Calculated properties

Sc₄Ga₂Al₅ (P2/m, No. 10); r²SCAN; energy of formation -0.49 eV per atom
monoclinic sodium hexafluorovanadate(III), (101̄) surface, F termination above F; r2SCAN+U; moment within spheres of topmost atoms (V) 1.48 μB
Mg₃PCl₃ (Pm3̄m, No. 221); r²SCAN; energy of formation -1.62 eV per atom
TaRuSi (P6̄2m, No. 189); r²SCAN; field gradient Vzz (Ta) -8.69 ×10²¹ V/m²; field gradient's asymmetry (Ta) 0.41; quadrupole coupling size (Ta) 666 MHz; highest NQR line (Ta) 140 MHz; field gradient Vzz (Ru) -2.81 ×10²¹ V/m²; field gradient's asymmetry (Ru) 0.29
Pb₆LaO₇Br (Cmcm, No. 63); r2SCAN+rVV10; mean phonon frequency (Pb) 91 cm-1; mean phonon frequency (La) 122 cm-1; mean phonon frequency (O) 349 cm-1; mean phonon frequency (Br) 66 cm-1
LaInS₂ (R3̄m, No. 166); PET-MAD-S 1.6 (machine-learned potential); energy of formation -1.66 eV per atom
Sc₂AgIn (P4/mmm, No. 123); r²SCAN; plasma frequency 4.04 eV; rms Fermi velocity 4.26 ×10⁵ m/s; resistivity times mean free path 13.5 ×10⁻¹⁶ Ω m²; lowest plasma frequency 3.96 eV; highest plasma frequency 4.20 eV; resistivity times mean free path along best axis 12.7 ×10⁻¹⁶ Ω m²
Y₂Pt₂O₅ (P4₂/m, No. 84), temperature: 300, grain: 50; Boltzmann equation in PET-MAD, on a structure that the potential relaxed and DFT didn't; mean lattice thermal conductivity in grains of 50 nm at 300 K by the Boltzmann equation in a learned potential 3.53 W/(m K)